First-principles data

Task: estimate the PET-MAD-S 1.6 (machine-learned potential) result for BaMg2CdGa (space group I4mm).
Answer: unit-cell volume (Z = 2) 275.8 Å³ and volume per atom 27.58 Å³

Q: What does PBE give for α-MnTe (space group P63/mmc, No. 194)?
A: The unit-cell volume is 93.82 Å³ and the number of formula units Z is 2.

Q: What does PBE give for LaYScAlO6 (space group R3)?
A: The unit-cell volume (hexagonal axes, 30 atoms) is 361.2 Å³.

Q: What does r2SCAN give for Hf3N2 (space group P63mc)?
A: The unit-cell volume is 138.6 Å³ and the number of formula units Z is 2.

Task: estimate the PBEsol result for AgAlSSe (space group I212121, No. 24).
Answer: unit-cell volume 357.0 Å³, number of atoms in the cell 16 and volume per atom 22.31 Å³

Q: What does r2SCAN give for GeMgO6SnTi (space group R3, No. 146)?
A: The unit-cell volume (hexagonal axes) is 352.9 Å³ and the number of formula units Z is 3.

Task: estimate the PBEsol result for Ca6O8Zr (space group Fm-3m, No. 225).
Answer: unit-cell volume 857.9 Å³, number of formula units Z 4 and volume per atom 14.30 Å³

Task: estimate the r2SCAN result for AlInSc (space group P-6m2, No. 187).
Answer: unit-cell volume (Z = 1) 60.98 Å³ and volume per atom 20.33 Å³

Q: What does rVV10 give for C21H12OTe2 (space group P2/c, No. 13) (remark: doubtful: the cells may differ in a second way, such as a distortion that only some of them made, so their differences needn't come from the stated change)?
A: The unit-cell volume (72 atoms) is 816.0 Å³.

Task: estimate the PET-OMAD-S (machine-learned potential) result for BaSi2 (space group C2/m, No. 12).
Answer: unit-cell volume (Z = 4) 294.6 Å³

Task: estimate the GFN1-xTB (tight binding) result for CuAu-ordered AlAs2Ga (space group P-4m2, No. 115).
Answer: unit-cell volume 91.20 Å³ and number of formula units Z 1

Q: What does PBEsol give for BaNbO6SrTi (space group F-43m, No. 216)?
A: The unit-cell volume is 510.1 Å³, the number of atoms in the cell is 40 and the volume per atom is 12.75 Å³.